Formula & Symmetry & Method & Result \\
\hline
Zr3C2S & No. 194 & PBEsol & volume of the conventional unit cell (Z = 2) 171.6 Å³ \\
InGaPSb & No. 25 & SevenNet-0 (machine-learned potential) & volume of the conventional unit cell 112.1 Å³; number of atoms in the cell 4 \\
MgDy4Ni & No. 216 & PBE & volume of the conventional unit cell (Z = 16) 2504 Å³ \\
KAl(CN2)2 & I4/mcm & r²SCAN & volume of the conventional unit cell 486.4 Å³; number of formula units Z 4 \\
Mg2GeSe4 & Pnma & r2SCAN+rVV10 & volume of the conventional unit cell (28 atoms) 662.5 Å³ \\
KAuSe5 & No. 72 & r2SCAN+rVV10 & volume of the conventional unit cell (56 atoms) 1585 Å³ \\
ecandrewsite (ZnTiO3) & - & HSE06+D3 & volume of the conventional unit cell (hexagonal axes) 302.1 Å³; number of formula units Z 6 \\
K2Fe2ZnO4 & No. 15 & PBE+U & volume of the conventional unit cell 566.3 Å³; number of atoms in the cell 36 \\
Cs3OsCl7 & No. 127 & r2SCAN+rVV10 & volume of the conventional unit cell 693.7 Å³; number of formula units Z 2; volume per atom 31.53 Å³ \\
Ba6Hf3ZrO14 & No. 38 & PBEsol & volume of the conventional unit cell 745.2 Å³; number of atoms in the cell 48 \\
CdZnSe2 & No. 156 & PET-OMat-S (machine-learned potential) & volume of the conventional unit cell 106.8 Å³; number of formula units Z 1 \\
Hf6NiBi2 & No. 189 & SevenNet-l3i5 (machine-learned potential) & volume of the conventional unit cell (9 atoms) 194.1 Å³ \\
ZrNbWO6(AsO4) & No. 77 & r2SCAN+rVV10 & volume of the conventional unit cell (Z = 2) 371.0 Å³; volume per atom 13.25 Å³ \\
Y4Zr4BiSb3 & Amm2 & PBEsol & volume of the conventional unit cell 592.0 Å³; number of formula units Z 2 \\
monoclinic GeAs & - & rev-vdW-DF2 & volume of the conventional unit cell (24 atoms) 568.8 Å³ \\
YIrC & No. 47 & r2SCAN+rVV10 & volume of the conventional unit cell 148.0 Å³; number of atoms in the cell 9 \\